LiF(100) (Fm-3m) on an AgCuS(110) (Cmcm) substrate, lattice match 2
functional: r²SCAN+rVV10
work of separation W_sep: 0.375 J/m2
shortest interfacial contact distance: 2.17 Å
interface dipole (ID): -0.895 eV